| Crystal | Symmetry | Method | Electron effective mass [m_0] |
|---|---|---|---|
| CeBiFe2O6 | Pc | r²SCAN+U | 10.00 |